First-principles data

- amorphous HfO2, Se on Hf's site, mean over sites, Fermi level at the valence band's top, against trigonal Se and hcp Hf: r2SCAN (remark: the same calculation in HSE06 failed its lab check; a learned potential made the glass) formation energy (charge +2) 8.02 eV, formation energy (charge +1) 9.25 eV, formation energy (charge 0) 9.53 eV, formation energy (charge -1) 12.30 eV
- N57.14Si42.86 glass, Fe incorporated on the Si site, site-averaged, EF at the VBM, referenced to bcc Fe and elemental Si: r2SCAN (remark: the same calculation in HSE06 failed its lab check in oxides; a learned potential made the glass) formation energy (charge +1) 4.08 eV, formation energy (charge 0) 3.92 eV, formation energy (charge -1) 4.36 eV, formation energy (charge -2) 6.47 eV, formation energy (charge -3) 9.52 eV